orthorhombic CsCoO2 (cesium cobalt oxide) (space group Fdd2, No. 43), transition: Néel by r²SCAN linear response → Néel temperature in the mean-field approximation (linear response) 1180 K, paramagnetic Curie temperature θ_p from linear-response theory -1155 K, magnon band width W_mag (linear-response method) 187 meV, spin-wave velocity v_sw from linear-response theory 56.6 km/s
trigonal Sc2Ga2Te5 (scandium gallium telluride) (space group P3m1, No. 156) by r²SCAN+D4 → E_form -1.0 eV/atom
orthorhombic ZnAu(CN)3 (space group Ima2, No. 46) by r²SCAN → crystal density 3.01 g/cc, formation energy with respect to competing phases 295 meV per atom, E_coh per atom 5.05 eV/atom
ThRu3B2 (space group P6/mmm) by r²SCAN+SOC → electronic density of states near the Fermi level (within about 0.4 eV) 0.628 states/eV per atom
cubic intermetallic TiRuSn (space group F-43m, No. 216) by PBE → crystal density 7.50 g/cc, formation energy with respect to competing phases 298 meV per atom, E_coh per atom 5.27 eV/atom, total DOS at the Fermi energy 1.99 per eV per atom
cubic AuSb2 (gold diantimonide) (space group Pa-3, No. 205), under 8 GPa by LDA → electronic density of states near the Fermi level (within about 0.4 eV) 0.373 states/eV per atom
tetragonal SrWS4 (strontium tungsten sulfide) (space group I41/a, No. 88) by PBE → min. optical phonon freq. at Γ (imag. as negative) 30.49 cm⁻¹
orthorhombic intermetallic Lu3Pd2Ga9 (space group Immm, No. 71) by r²SCAN → volume per atom 17 Å³ per atom
B2 CoAl (space group Pm-3m), +2% uniaxial strain along [001], other dimensions held by optB88-vdW → electronic density of states near the Fermi level (within about 0.2 eV) 0.436 states/eV per atom, energy relative to the unstrained structure 4.128 meV per atom, uniaxial normal stress (compression negative) 5.314 GPa
wurtzite aluminum nitride(10-10) surface (space group P63mc, No. 186), d_slab = 10.8 Å by PET-OMAD-S (machine-learned potential) → specific surface energy 2.3 J m⁻²
trigonal Ag2SnBr6 (silver tin bromide) (space group P-31m, No. 162) by r²SCAN+rVV10 → crystal density 5.15 g/cc, E_coh per atom 2.69 eV/atom
triclinic AgCdVO4 (silver cadmium vanadium oxide) (space group P1, No. 1) by TASK → calculated band gap 2.5 eV